DFT results

Formula  Symmetry  Method  Result
YbRh2Si2  I4/mmm  r²SCAN  D(EF) with spin-orbit interaction 1.10 per eV per atom
La3Pd12Sn  P4/mmm  r²SCAN  D(EF) with spin-orbit interaction 0.23 per eV per atom
Y5RuPt2  Pbam  r²SCAN  D(EF) with spin-orbit interaction 0.59 per eV per atom; E_coh with spin-orbit coupling 5.41 eV per atom
Pd4Au7  P-1  r²SCAN  D(EF) with spin-orbit interaction 0.30 per eV per atom
Nb14RhSn  Cmmm  r²SCAN  D(EF) with spin-orbit interaction 0.93 per eV per atom
ScHfRh2  Fm-3m  r²SCAN  D(EF) with spin-orbit interaction 0.78 per eV per atom; E_coh with spin-orbit coupling 6.13 eV per atom
FeTa3S6  P6_322  r²SCAN  D(EF) with spin-orbit interaction 0.35 per eV per atom; E_coh with spin-orbit coupling 5.63 eV per atom
Ti6RuSn2  P-62m  r²SCAN  D(EF) with spin-orbit interaction 0.99 per eV per atom
SrRhIrAs2  I-4m2  r²SCAN  D(EF) with spin-orbit interaction 0.43 per eV per atom
La2Pt3CuSb4  P-4m2  r²SCAN  D(EF) with spin-orbit interaction 0.29 per eV per atom